Computed values

At the SevenNet-l3i5+D3(BJ) (machine-learned potential) level, AgBiCl4 (No. 12) shows a unit-cell volume of 328.7 Å³, a number of formula units Z of 2 and a volume per atom of 27.39 Å³.
At the rVV10 level, CSe2 (P63/mmc) shows a unit-cell volume (6 atoms) of 103.2 Å³.
At the DFT (PBEsol) level, CaPdLiZn (R3m) shows a unit cell volume (hexagonal axes, Z = 3) of 237.7 Å³.
At the optB86b-vdW level, Ga3Te2S (No. 63) shows a unit cell volume of 1338 Å³ and a number of atoms in the cell of 48.